Q: What does HSE12s+SOC give for Pt3Rh (Pm-3m, no. 221) (at 2 GPa)?
A: The lowest zone-center optical phonon frequency (negative if imaginary) is 133.4 cm⁻¹.

Task: estimate the GGA-PBEsol result for In2AlAsSb2 (P3m1) (-1% biaxial strain in the (0001) plane).
Answer: lowest zone-center optical phonon frequency (negative if imaginary) 23.70 cm⁻¹

Q: What does r²SCAN give for MgRhAl11 (C2/m, no. 12)?
A: The E_form is -0.1 eV/atom.

Q: What does r²SCAN give for NaAlP2S6 (Fdd2, no. 43) (at 600 K)?
A: The cubic force at classical thermal amplitudes (% of harmonic) is 22, the percentage of the inverse lifetime of heat-carrying phonons due to four-phonon collisions is 14 and the tunnelling contribution as a percentage of thermal conductivity is 32.

Q: What does GGA-PBEsol give for Hf3Ni (P4/mmm, no. 123)?
A: The lowest zone-center optical phonon frequency (negative if imaginary) is 84.55 cm⁻¹, the ab-plane electron-phonon resistivity at room temperature is 39.67 micro-ohm cm, the c-axis resistivity due to electron-phonon scattering at room temperature is 41.43 micro-ohm cm and the mean free path l_e of conduction electrons at room temperature is 3.254 nm.

Task: estimate the r2SCAN+rVV10 result for orthorhombic ScGe(010) deposited on monoclinic VS4(11-1).
Answer: shortest distance across the interface 2.40 Å and interface dipole -1.67 eV

Task: estimate the PBE0 result for the tungsten-aluminum pair (W_Hf–Al_Zr) in HfZrO4 (Pc, no. 7) (an ordered alloy).
Answer: binding energy for Al_Zr^× + W_Hf^•• -> (Al_Zr–W_Hf)^•• (> 0 is attractive) 0.39 eV, binding energy for Al_Zr′ + W_Hf^•• -> (Al_Zr–W_Hf)^• (> 0 is attractive) 0.67 eV, binding energy for Al_Zr′ + W_Hf^• -> (Al_Zr–W_Hf)^× (> 0 is attractive) 0.38 eV, binding energy for Al_Zr′ + W_Hf^× -> (Al_Zr–W_Hf)′ (> 0 is attractive) 0.06 eV, binding energy for Al_Zr′ + W_Hf′ -> (Al_Zr–W_Hf)′′ (> 0 is attractive) 0.12 eV and binding energy for Al_Zr′ + W_Hf′′ -> (Al_Zr–W_Hf)′′′ (> 0 is attractive) 0.08 eV

Q: What does r²SCAN give for BiVO4 (C2/c, no. 15) (remark: elastically unstable)?
A: The elastic constant C44 is 0.0 GPa, the elastic constant C55 is 25.8 GPa, the elastic constant C66 is -13.2 GPa, the elastic constant C15 is 35.4 GPa, the elastic constant C25 is 11.4 GPa and the elastic constant C35 is 8.4 GPa.

Task: estimate the r2SCAN, from the elastic constants result for SmN (Fm-3m, no. 225).
Answer: v_L (polycrystal) 6.05 km/s, polycrystalline shear wave velocity v_s 3.67 km/s and Debye temperature θ_D calculated from elastic constants 477 K

Task: estimate the GGA-PBEsol result for the (111) UMn surface (Fd-3m, no. 227).
Answer: specific surface energy 2.7 J m⁻²

Task: estimate the r2SCAN+SOC result for MnNi2AuN (P4/mmm, no. 123).
Answer: magnetocrystalline anisotropy coefficient 2.09 MJ/m³ and magnetic anisotropy energy (MAE) 0.76 meV per magnetic atom

Q: What does HSE give for Sc2FeVO6 (R3, no. 146)?
A: The magnetic moment is 0.7 μB per atom.